DFT (r2SCAN) predicts that ordered Sr₀.₅Ca₀.₅P (#189) has an enthalpy of formation of -1.2 eV per atom.
DFT (r2SCAN) gives double perovskite MoMgSr₂O₆ (#87) (for T = 300 K) a lattice thermal conductivity of 2.5 W m⁻¹ K⁻¹, an isotopically pure κph of 2.5 W m⁻¹ K⁻¹, a lattice thermal conductivity of a polycrystal with 100 nm grains of 2.3 W m⁻¹ K⁻¹, a phononic thermal diffusivity of 0.94 mm²/s, a ρc_v of 2.65 MJ/(m³ K) and an anharmonic linewidth/frequency (heat-capacity-weighted, %) of 4.1.
HSE06 with spin–orbit coupling predicts that electrons in AgMg2GaS4 (I-42m) has a (S²σ/τ)_max at T = 300 K of 2.0 ×10¹⁰ W/(m K² s), a (S²σ/τ)_max at T = 600 K of 5.5 ×10¹⁰ W/(m K² s) and a (S²σ/τ)_max at T = 900 K of 9.7 ×10¹⁰ W/(m K² s).
DFT (r2SCAN) predicts that the (331) surface of YAl2 (Fd-3m) has a surface energy σ of 1.4 J m⁻².
r²SCAN+rVV10 shifted to the HSE06 gap predicts that Cu2IBr3 (Pm) has a n(0) of 2.85, a high-frequency dielectric constant of 8.10, an index of refraction at 589 nm of 2.36, a static electronic birefringence of 1.545, an optical anisotropy Δn (589 nm) of 1.410 and a threshold energy for direct absorption of 1 per micrometer of 1.29 eV.
DFT (r2SCAN) predicts that Mg₂SrSb₂ (#164) has a theoretical density of 4.15 g/cm^3, a formation energy ΔEcp relative to the most competing phases of -119 meV atom⁻¹ and an E_coh per atom of 3.00 eV per atom. Measurements on it find a density of 4.2 g/cm³ (Al2CaSi2 type, X-ray density).
r²SCAN+U predicts that Mg2ZnMnO4 (I-42m) has a K/μ of 3.11, a vl of 6.84 km s⁻¹, a transverse sound velocity of 3.24 km s⁻¹, a mean sound speed of 3.65 km s⁻¹, a TD of 472 K and a minimum lattice contribution to the thermal conductivity of 1.4 W m⁻¹ K⁻¹.
DFT (r2SCAN) predicts that amorphous (SiO₂)₀.₄₇₆(MgO)₀.₄₆₆(Ta₂O₅)₀.₀₃₂(La₂O₃)₀.₀₂₆ (remark: a learned potential made the glass) has a formation energy of -2.984 eV per atom.
r²SCAN+rVV10 gives RhCr₂Te₆ (#162) a mean net atomic charge of Cr from Bader analysis of 0.91 e, a mean net atomic charge of Rh from Bader analysis of -0.16 e and a mean net atomic charge of Te from Bader analysis of -0.28 e.
r²SCAN+rVV10 gives Ca₅P₃ (#62) a V/N of 25 Å³ per atom.
AM05 predicts that tin substituting for zinc (SnZn) in Al₆Zn₂Ag₃ (#166) (on 1 of 8 sublattice sites) (remark: doubtful: it includes the strain energy of another functional's geometry) has a substitutional energy of 0.6 eV.
r²SCAN+rVV10 gives ordered MgGe₀.₅Si₀.₅N₂ (#31) a shear modulus μ of 92 GPa and an elastic modulus (E) of 234 GPa.
r²SCAN+rVV10 gives Ga₄Ge (#166) (treated as non-magnetic) an enthalpy of formation of 0.2 eV per atom.
DFT (r2SCAN) predicts that ReHoB₄ (#55) has a Fermi-level density of states g(EF) in the presence of SOC of 0.24 per eV per atom.
DFT (r2SCAN) predicts that Mn₇Hf₂ (#5) has a minimum Mn–Mn interatomic distance of 2.46 Å and a NN Hf–Mn separation of 2.90 Å.
r²SCAN+rVV10 predicts that F-43m BeSe(111)A/Fd-3m Ge(111), coincidence cell 4 has a W_sep of 1.00 J m⁻², a minimum distance across the interface d_min of 2.34 Å and an interfacial dipole of -1.32 eV.
SOGGA gives Co2Ni2GePb (P4mm) an enthalpy of formation of 0.1 eV per atom.
r²SCAN+rVV10 predicts that ordered W₀.₇₅Mo₀.₂₅Se₀.₅S₁.₅ (#156) (for T = 600 K) has a median speed of heat-carrying phonons along the highest-κ direction of 2.5 km s⁻¹ and a median τph (heat carriers, highest-κ direction) of 28 ps.
r²SCAN+rVV10 gives TmNdCs₂Se₄ (#10) a hole effective mass along the a axis of 0.52 m0, a hole effective mass along the b axis of 0.54 m0 and an effective mass of holes along c* of 3.5 m0.
DFT (r2SCAN) gives Mn2Co4GaAl (P4/mmm) a Ga NQCC (absolute value) of 0.736 MHz, a position of the highest-frequency peak in the gallium NQR spectrum of 0.368 MHz, a Vzz at the Al nucleus of -0.05 ×10²¹ V/m², an aluminum electric field gradient (EFG) asymmetry parameter of 0.00, an Al NQCC (absolute value) of 0.173 MHz and a position of the highest-frequency peak in the aluminum NQR spectrum of 0.052 MHz.
DFT (r2SCAN) gives MgCa₂O₃ (#164) (remark: without LO-TO splitting) an ω_max(Γ) of 571 cm⁻¹.
DFT (r2SCAN) gives LaF3 (P-3c1) a K/μ of 2.55, a vl of 5.38 km s⁻¹, a transverse sound velocity of 2.73 km s⁻¹, a mean sound speed of 3.06 km s⁻¹, a TD of 381 K and a minimum lattice contribution to the thermal conductivity of 1.1 W m⁻¹ K⁻¹. Experiment gives it a Debye temperature of 392 K (hexagonal).
DFT (r2SCAN) predicts that ordered Ta₀.₈Nb₀.₂Ir (#123) has a V/N of 16 Å³ per atom.
r²SCAN+rVV10 gives C₁₄H₁₁Cl₂N (#4) an enthalpy of formation of 0.0 eV per atom.
DFT (PBEsol) predicts that indium substituting for germanium (InGe) in Co₂Ge (#129) (on 1 of 8 sublattice sites) has a near-Fermi-level density of states (DOS, window half-width ≈ 0.4 eV) of 1.138 states/eV per atom, a spin polarization near the Fermi level of -58.48 %, a cell spin magnetic moment of 15.27 Bohr magnetons and a largest local magnetic moment (spin contribution) of 1.168 Bohr magnetons.
r²SCAN+rVV10 gives C₇H₉NO₃ (#14) an E_above_hull of 122 meV atom⁻¹, an E_coh per atom of 4.85 eV per atom and a theoretical density of 1.43 g/cm^3.
GW (G₀W₀@r²SCAN) predicts that ReVMo₂Te₈ (#44) (+2% biaxial (010) strain at constant perpendicular cell length) has a calculated band gap of 0.6 eV.
PET-OMat-S (machine-learned potential) predicts that MnFe2ZnN (P4/mmm) (remark: without LO-TO splitting) has an ω_max(Γ) of 581 cm⁻¹.
HSE06 with spin–orbit coupling predicts that the Ga₀.₇₅In₀.₂₅N/GaN heterojunction grown on ZnO(0001) has a band offset CBM(GaN) − CBM(In₀.₂₅Ga₀.₇₅N) of 0.573 eV, a calculated energy gap of Ga0.75In0.25N of 2.291 eV and a calculated energy gap of GaN of 3.036 eV.
an optimally tuned hybrid (PBE-based) gives CuBiO₂ (#11) a short-range HFX fraction αSR (tuned) of 24.1 % and a spread of the Wannier function used for tuning of 1.27 Å².
DFT (r2SCAN) gives W₂As₃ (#11) an absorptive part ε2 of the interband dielectric function averaged from 800 to 2500 nm of 28.
DFT (r2SCAN) predicts that a Be₃Y gate on a-Al₂O₃ (remark: a learned potential made the glass) has a vacuum work function of the electrode cleaved from the insulator of 2.940 eV and an unrelaxed work of separation of 3.063 J m⁻².